First-principles data

Calculations on a complex of N on the O site and interstitial F in monoclinic hafnium(IV) oxide with HSE06 (remark: N_O–F_i can rearrange into a lower defect) yield a metastable (1-/2-) thermodynamic transition level above the valence band edge of 2.10 eV and a metastable (1-/2-) thermodynamic transition level below the conduction band edge of 3.58 eV.